Computed values

When AgCdICl2 in #8 is calculated with GGA-PBEsol (remark: doubtful), the orientationally averaged effective hole mass (harmonic average) is 0.823 m₀.